DFT results

ZnI2 (P63mc) was studied in r²SCAN+D4, where its unit cell volume equals 217.3 Å³ and its number of formula units Z equals 2.
Within r2SCAN meta-GGA, LaNiO3 (R-3c) is found to have a unit cell volume (hexagonal axes) of 337.8 Å³ and a number of atoms in the cell of 30.
Within DFT (PBEsol), C₂Mo₃ (No. 127) is found to have a unit cell volume (10 atoms) of 107.9 Å³ and a volume per atom of 10.79 Å³.
Si₂TaTi (No. 187) was studied in DFT-LDA, where its unit cell volume equals 59.29 Å³ and its number of formula units Z equals 1.
Within r²SCAN+U, F₆NaNi₂ (No. 44) is found to have a unit cell volume (18 atoms) of 212.8 Å³.
simple cubic elemental bismuth was studied in DFT (PBE), where its unit cell volume equals 35.04 Å³ and its number of atoms in the cell equals 1.
As₂Mg₆PSb (No. 42) was studied in DFT (PBEsol), where its unit cell volume equals 972.2 Å³ and its number of atoms in the cell equals 40.
AuNiZr₂ (No. 26) was studied in PET-OMat-S (machine-learned potential), where its unit cell volume equals 149.6 Å³ and its number of atoms in the cell equals 8.
lutetium oxide bromide (No. 59) was studied in r²SCAN+rVV10, where its unit cell volume equals 134.4 Å³ and its number of atoms in the cell equals 6.
Within PBE+U, GdCu9In2 (P4/mbm) is found to have a unit cell volume of 363.1 Å³ and a number of formula units Z of 2.
AtBr₂Cl (No. 36) was studied in r²SCAN+D4, where its unit cell volume (16 atoms) equals 549.5 Å³.
Within SCAN0, S₂Se₂Tl₃V (No. 42) is found to have a unit cell volume of 911.1 Å³ and a number of atoms in the cell of 32.
Within DFT (PBEsol), Ca4GeS5 (I4) is found to have a unit cell volume (20 atoms) of 439.8 Å³.
Within MACE-MPA-0 (machine-learned potential), AlCuMo (No. 74) is found to have a unit cell volume (12 atoms) of 163.1 Å³.
Within DFT (PBE), RuIrNiAl3 (P4mm) is found to have a unit cell volume of 78.88 Å³ and a number of formula units Z of 1.
Within DFT-LDA, NbMo3 (Immm) is found to have a unit cell volume of 124.6 Å³ and a number of formula units Z of 2.